Calculated properties

H3O4N (Pna21, orthorhombic) | r2SCAN with spin–orbit coupling | magnitude of the valence-band spin splitting: 0.00 meV | spin-splitting energy ΔE (CB): 0.00 meV
C6H12CaMnO12 (C2/c, monoclinic) | r2SCAN+U+rVV10 | E_vac − E_CBM (monolayer): 1.75 eV | single-layer total magnetization: 5 μB per formula unit | out-of-plane distance between a layer's outermost nuclei: 6.65 angstrom | interlayer spacing in the crystal: 5.75 angstrom | nearest atom-pair distance across the interlayer gap: 1.82 angstrom
AuAlS2 (P63/mmc), holes | r2SCAN with spin–orbit coupling | largest ratio of power factor to scattering time at 600 K: 90 ×10¹⁰ W/(m K² s) | largest ratio of power factor to scattering time at 900 K: 130 ×10¹⁰ W/(m K² s)
film of SrCN2(01-12) on hexagonal MoS2(0001) | r2SCAN+rVV10 | ideal work of separation (W_sep): 0.37 J m⁻² | shortest distance across the interface: 3.14 angstrom | interface dipole barrier: -0.47 eV
C6H8N2O (P21/c, monoclinic) | r2SCAN+rVV10 | electron band mass: 3.80 m₀
Al3In3As3N2Sb (Cm, monoclinic) | optB88-vdW | average DOS within approximately ±0.4 eV of the Fermi level: 0.076 states/eV per atom
RuVAs (F-43m, cubic), n-type conduction | HSE06 with spin–orbit coupling | largest ratio of power factor to scattering time at 300 K: 32 ×10¹⁰ W/(m K² s) | largest ratio of power factor to scattering time at 600 K: 100 ×10¹⁰ W/(m K² s)
cubic CuI(110)/CuInTe2(110) junction | HSE06 hybrid DFT (remark: not checked against measurements) | valence-band offset (film minus the substrate): -0.40 eV | conduction-band offset (film minus the substrate): 1.32 eV
TiPdSr2O6 (I4/m, tetragonal), holes | HSE06 with spin–orbit coupling | absolute Seebeck coefficient S(T = 300 K) at doping level N = 1e+18 cm⁻³: 753 uV/K | absolute Seebeck coefficient S(T = 300 K) at doping level N = 1e+19 cm⁻³: 555 uV/K | absolute Seebeck coefficient S(T = 300 K) at doping level N = 1e+20 cm⁻³: 360 uV/K | absolute Seebeck coefficient S(T = 300 K) at doping level N = 1e+21 cm⁻³: 181 uV/K
LiScMgPt (F-43m) | r2SCAN meta-GGA | interband ε2 at 3 eV: 9.5 | interband ε2 at 5 eV: 5.7
TaSe5(021) surface (Cmcm, orthorhombic), Se termination above Se and Se | r2SCAN+rVV10 | specific surface energy: 0.15 J m⁻²
Hf2ON2 (P1, triclinic), C_O center, Wyck. 1a, frac. coords. 0.24 0.78 0.74, most defect-favoring growth limit | r2SCAN with HSE06 band edges (remark: further charges may be stable) | E_f(q = 0, EF = E_VBM): 4.53 eV | E_f(q = -1, EF = E_VBM): 5.16 eV | E_f(q = -2, EF = E_VBM): 6.39 eV